{"formula": "trigonal magnesium metaphosphate", "sg": "No. 162", "case": "on the lattice of MgAs2O6", "xc": "HSE06+BSE", "exciton binding energy (lowest direct state) [eV]": 0.456, "optical gap (lowest bright exciton) [eV]": 5.374, "refractive index at 589 nm including excitonic effects": 1.850, "experimental value": "unstrained MgP2O6 (amorphous): refractive index 1.4974 (at 546.1 nm)"}
{"formula": "monoclinic YLuTa₂O₈", "sg": "No. 5", "xc": "HSE06+BSE", "remark": "doubtful", "exciton binding energy (lowest direct state) [eV]": 0.851, "optical gap (lowest bright exciton) [eV]": 5.456, "refractive index at 589 nm including excitonic effects": 2.172}
{"formula": "rhombohedral KAgC₂N₂", "sg": "No. 166", "case": "-1% uniaxial strain along [1-100]", "xc": "HSE06+BSE", "exciton binding energy (lowest direct state) [eV]": 1.640, "optical gap (lowest bright exciton) [eV]": 3.102, "refractive index at 589 nm including excitonic effects": 1.814, "experimental value": "unstrained KAgC2N2 (P-31c): refractive index 1.63 (at 589 nm, along c, 298 K)"}
{"formula": "CS2", "sg": "P42/mnm", "xc": "G0W0+BSE", "exciton binding energy (lowest direct state) [eV]": 2.869, "optical gap (lowest bright exciton) [eV]": 5.258, "refractive index at 589 nm including excitonic effects": 1.759}
{"formula": "NaLiTiF6", "sg": "P312", "xc": "G0W0+BSE", "exciton binding energy (lowest direct state) [eV]": 3.609, "optical gap (lowest bright exciton) [eV]": 7.093, "refractive index at 589 nm including excitonic effects": 1.507}
{"formula": "hexagonal krypton", "sg": "No. 194", "case": "at 4 GPa", "xc": "HSE06+BSE", "exciton binding energy (lowest direct state) [eV]": 0.962, "optical gap (lowest bright exciton) [eV]": 8.055, "refractive index at 589 nm including excitonic effects": 1.679, "experimental value": "Kr (solid, Fm-3m) at ambient pressure: exciton binding energy 1.5 eV (single crystal, n=1 Frenkel exciton), refractive index 1.346 (at 546.1 nm, solid at the triple point)"}
{"formula": "Sc2TaNbO8", "sg": "P-1", "xc": "HSE06+BSE", "exciton binding energy (lowest direct state) [eV]": 0.462, "refractive index at 589 nm including excitonic effects": 2.317}
{"formula": "tetragonal carbon diselenide", "sg": "No. 136", "case": "+1.5% shear strain between [110] and [001]", "xc": "HSE06+BSE", "exciton binding energy (lowest direct state) [eV]": 2.231}
{"formula": "tetragonal Lu₂TaNbO₈", "sg": "No. 82", "xc": "HSE06+BSE", "remark": "doubtful", "exciton binding energy (lowest direct state) [eV]": 0.920, "optical gap (lowest bright exciton) [eV]": 5.220, "refractive index at 589 nm including excitonic effects": 2.215}
{"formula": "monoclinic ordered PtS₀.₅Se₁.₅", "sg": "No. 6", "case": "freestanding sheet, 1 layer", "xc": "HSE06+BSE", "exciton binding energy (lowest direct state) [eV]": 0.516, "optical gap (lowest bright exciton) [eV]": 1.744}
{"formula": "ZnCN2", "sg": "R-3m", "xc": "HSE06+BSE", "exciton binding energy (lowest direct state) [eV]": 0.446, "refractive index at 589 nm including excitonic effects": 2.247}
{"formula": "monoclinic CdZrSi₂O₇", "sg": "No. 5", "xc": "G0W0+BSE", "exciton binding energy (lowest direct state) [eV]": 0.615, "optical gap (lowest bright exciton) [eV]": 5.902, "refractive index at 589 nm including excitonic effects": 1.848}
{"formula": "Ge2H6O2Te", "sg": "Cmcm", "xc": "HSE06+BSE", "exciton binding energy (lowest direct state) [eV]": 0.970, "optical gap (lowest bright exciton) [eV]": 2.614, "refractive index at 589 nm including excitonic effects": 2.217}